DFT results

According to MACE-MPA-0 (machine-learned potential), NbWB4 (R3m, #160) (superlattice period 1 + 1) has an average volume per atom of 9.6 Å³ per atom.
According to r²SCAN+rVV10, MoNi3Cu4 (P-4m2, #115) has a DOS near EF (about ±0.4 eV) of 0.806 states/eV per atom, a spin polarization near the Fermi level of 14.92 % and a maximum site-projected spin moment of 0.736 μ_B.
At the DFT-r2SCAN level, LiGdAuIn (F-43m, #216) shows an energy above the convex hull of 0.0 meV atom⁻¹, a cohesive energy per atom of 3.54 eV/atom, a density of 9.74 g/cm³ and a formation energy per atom including spin-orbit coupling of -0.706 eV/atom.
At the OFR2 level, Ti2Nb2C3 (R-3m, #166) shows a formation enthalpy of -0.82 eV/atom.
At the r²SCAN0 level, ThCr2Si2-type LaPd2As2 shows an a of 4.332 Å and a c-axis lattice parameter of 10.254 Å.
At the DFT-r2SCAN level, Sc3ZrCu2 (P4/mmm, #123) shows a K0 of 83 GPa.
At the r²SCAN shifted to the HSE06 gap level, Li2PrTbO2Se2 (P4mm, #99) (remark: 4f levels left out) shows an energy at which direct absorption first reaches 1 per micrometre of 4.36 eV, a calculated E_onset − Eg of 0.85 eV, an energy at which direct absorption first reaches 10 per micrometre of 4.52 eV, a linear absorption coefficient (direct transitions, 589 nm) of 0.00 per μm and an ideal solar cell efficiency for a 0.5 μm thick absorber with direct absorption only of 0.2 %.
According to MACE-MPA-0 (machine-learned potential), Ca4RuO6 (R-3c, #167) (-2.4% strain applied along the [0001] axis) has a strain energy per atom of 4.814 meV atom⁻¹ and an applied uniaxial stress (σ > 0 for tension) of -4.961 GPa.
According to r²SCAN+rVV10, Zn4In2AsPTe4 (Pmm2, #25) has a shear modulus μ of 27 GPa and a Young modulus of 69 GPa.
At the DFT-r2SCAN level, Ta2Pt9In (P4/mmm, #123) shows an average volume of tantalum atoms by Bader partitioning of 11.7 Å3, an average volume of platinum atoms by Bader partitioning of 17.0 Å3 and an average volume of indium atoms by Bader partitioning of 13.5 Å3.
At the r²SCAN+rVV10 level, Fm-3m RbBr(100) on Fm-3m HoN(100) shows a work of interfacial separation of 0.340 J m-2, a shortest distance across the interface of 3.27 Å and a potential step due to the interface dipole of -1.09 eV.
At the r²SCAN+rVV10 level, fcc Ag (100) on tetragonal Cs2HgO2 (110), coincidence cell 3 (remark: this method failed a lab check: work of separation) shows a work of interfacial separation of 0.537 J m-2.